First-principles data

r2SCAN run on spinel Sc2MnSe4 (110) surface, terminated by a half layer of Sc over Se finished: filled surface-state position with respect to the VB maximum = 0.56 eV, direction-averaged surface stress (tensile positive) = 0.6 N/m